Calculated properties

Task: estimate the PET-OMAD-S+D3(BJ) (machine-learned potential) result for hexagonal gold gallium aluminum oxide (Au₂GaAlO₄) (space group P6̄m2, no. 187).
Answer: unit cell volume 180.1 Å³ and number of formula units Z 2

Q: What does r2SCAN give for MgTi3N4 (space group Cmmm)?
A: The volume of the conventional unit cell is 152.6 Å³ and the number of formula units Z is 2.

Task: estimate the HSE06 result for orthorhombic thallium tantalum selenide (TlTaSe₃) (space group Pnma, no. 62).
Answer: unit-cell volume (20 atoms) 544.4 Å³

Q: What does r2SCAN give for monoclinic rubidium lanthanum samarium oxide (Rb₂LaSmO₄) (space group P2/m, no. 10)?
A: The unit cell volume (8 atoms) is 151.7 Å³.

Q: What does r2SCAN give for inverse spinel NiAl₂O₄ (space group Imma, no. 74)?
A: The unit cell volume (28 atoms) is 259.3 Å³.

Q: What does r2SCAN give for orthorhombic LaNi₂Al₃ intermetallic (space group Cmcm, no. 63)?
A: The volume of the conventional unit cell is 404.2 Å³, the number of formula units Z is 4 and the volume per atom is 16.84 Å³.

Task: estimate the r2SCAN result for Ta4Si (space group Cmmm).
Answer: unit cell volume 509.7 Å³ and number of formula units Z 6

Q: What does r2SCAN give for cubic PaRu₂In intermetallic (space group Fm3̄m, no. 225)?
A: The conventional cell volume (16 atoms) is 294.2 Å³.

Task: estimate the vdW-DF2 result for hexagonal ytterbium silver germanide (YbAgGe) (space group P6̄2m, no. 189).
Answer: unit cell volume (Z = 3) 212.1 Å³

Task: estimate the r2SCAN result for La2S2HF (space group P-6m2).
Answer: volume of the unit cell (6 atoms) 113.7 Å³ and volume per atom 18.96 Å³

Task: estimate the SevenNet-0 (machine-learned potential) result for monoclinic Ag2 Ge1 Se2 Te2 Zn1 (space group C2, no. 5).
Answer: cell volume V 458.2 Å³ and number of atoms in the cell 16

Task: estimate the PBE result for rock-salt RbI (space group Fm-3m).
Answer: unit cell volume 420.6 Å³ and number of atoms in the cell 8

Task: estimate the PBEsol result for normal spinel Mg2SnO4 (space group Fd-3m).
Answer: conventional cell volume 631.7 Å³ and number of formula units Z 8

Task: estimate the PBE result for trigonal calcium zinc antimonide (CaZn₂Sb₂) (space group P3̄m1, no. 164).
Answer: unit cell volume (5 atoms) 132.2 Å³ and volume per atom 26.43 Å³

Task: estimate the r²SCANh result for MgTa2N3 (space group P63/mcm).
Answer: volume of the conventional unit cell 243.8 Å³, number of formula units Z 4 and volume per atom 10.16 Å³

Task: estimate the r2SCAN result for tetragonal barium magnesium manganese nitride (BaMgMnN₂) (space group P4/nmm, no. 129).
Answer: volume of the unit cell (10 atoms) 151.6 Å³

Task: estimate the SevenNet-l3i5 (machine-learned potential) result for rhombohedral indium aluminum oxide (InAlO₃) (space group R32, no. 155).
Answer: cell volume (hexagonal axes) 327.0 Å³ and number of atoms in the cell 30

Task: estimate the SevenNet-0 (machine-learned potential) result for TaTi3V2Cu2 (space group Pmm2).
Answer: volume of the unit cell (Z = 1) 119.5 Å³

Q: What does r2SCAN give for hexagonal tantalum rhenium phosphide (TaReP₂) (space group P6̄m2, no. 187)?
A: The volume of the unit cell (4 atoms) is 59.20 Å³.

Task: estimate the PBEsol result for trigonal Al5 As5 Ga1 N1 (space group P3m1, no. 156).
Answer: volume of the unit cell (12 atoms) 246.8 Å³

Task: estimate the PBEsol+U result for rhombohedral magnesium zinc selenide (MgZnSe₂) (space group R3m, no. 160).
Answer: cell volume V (hexagonal axes) 285.6 Å³ and number of atoms in the cell 12

Q: What does PET-MAD-S 1.6 (machine-learned potential) give for Ta5Pt3 (space group Cmmm)?
A: The cell volume (Z = 2) is 267.9 Å³.

Task: estimate the SevenNet-0 (machine-learned potential) result for B20 PtAl (space group P213).
Answer: cell volume 118.9 Å³ and number of formula units Z 4

Q: What does PBEsol give for hexagonal vanadium tantalum silicide (VTaSi₂) (space group P6̄m2, no. 187)?
A: The cell volume V is 76.83 Å³ and the number of atoms in the cell is 4.

Task: estimate the PBE+U result for orthorhombic Eu1 Hf1 S1 Se2 (space group Pnma, no. 62).
Answer: cell volume V (20 atoms) 505.2 Å³

Q: What does r2SCAN give for rock-salt ScN?
A: The unit-cell volume (Z = 4) is 91.74 Å³.

Q: What does r2SCAN give for cubic barium gadolinium neptunium oxide (Ba₂GdNpO₆) (space group Fm3̄m, no. 225)?
A: The cell volume V (Z = 4) is 676.8 Å³.

Task: estimate the PET-OMAD-S (machine-learned potential) result for rhombohedral yttrium scandium aluminum nitride (Y₂ScAlN₄) (space group R3̄m, no. 166).
Answer: volume of the unit cell (hexagonal axes) 287.2 Å³, number of formula units Z 3 and volume per atom 11.97 Å³

Task: estimate the r2SCAN result for monoclinic Mg₃Au₆Cd intermetallic (space group P2₁/m, no. 11).
Answer: cell volume 354.4 Å³ and number of formula units Z 2

Q: What does r2SCAN give for AgInSn (space group Amm2)?
A: The conventional cell volume is 138.4 Å³, the number of atoms in the cell is 6 and the volume per atom is 23.07 Å³.

Q: What does GFN1-xTB (tight binding) give for triclinic hafnium zirconium titanium oxide (HfZrTi₆O₁₆) (space group P1, no. 1)?
A: The cell volume is 264.9 Å³ and the number of formula units Z is 1.

Q: What does PBE give for B2 TiPd (space group Pm-3m)?
A: The unit cell volume (2 atoms) is 31.99 Å³.